Task: estimate the DFT-r2SCAN result for Mg2Pd2Zn3 [C2/m].
Answer: perceptual lightness L* 89, CIELAB a* 0.00, CIELAB b* 13 and CIELAB chroma C* 13

Task: estimate the DFT-r2SCAN result for hcp Co.
Answer: perceptual lightness L* 85, CIELAB a* -2, CIELAB b* -4 and CIELAB chroma C* 4

Task: estimate the DFT-r2SCAN result for Au₄ZrMg₂Y [P4/mmm].
Answer: perceptual lightness L* 73, CIELAB a* 7, CIELAB b* 5 and CIELAB chroma C* 9

Q: What does DFT-r2SCAN give for Tm3Rh3Ga8 [Immm]?
A: The perceptual lightness L* is 77, the CIELAB a* is 2, the CIELAB b* is 2 and the CIELAB chroma C* is 2.

Task: estimate the DFT-r2SCAN result for SmNiGa2 [Cmmm].
Answer: perceptual lightness L* 73, CIELAB a* 1, CIELAB b* 7 and CIELAB chroma C* 7

Task: estimate the DFT-r2SCAN result for Zn₂Au₂Ca₃As₄ [P3̄m1].
Answer: perceptual lightness L* 72, CIELAB a* -5, CIELAB b* -1 and CIELAB chroma C* 5

Task: estimate the DFT-r2SCAN result for GaNi₈Sb₂ [C2/m].
Answer: perceptual lightness L* 80, CIELAB a* 0.00, CIELAB b* 9 and CIELAB chroma C* 9

Q: What does DFT-r2SCAN give for PtPd₄Mg [Cmmm]?
A: The perceptual lightness L* is 85, the CIELAB a* is 1, the CIELAB b* is 3 and the CIELAB chroma C* is 3.